Simulation summary

La5Au in P4/mmm / r²SCAN / energy above hull (E_hull) 14 meV/atom / cohesive energy (E_coh) 4.15 eV atom⁻¹ / DOS at the Fermi level 1.13 per eV per atom / γ_bare 16.02 mJ/(mol K²) / theoretical density 7.13 g/cm3 / formation energy E_f calculated with spin–orbit coupling (SOC) -0.308 eV atom⁻¹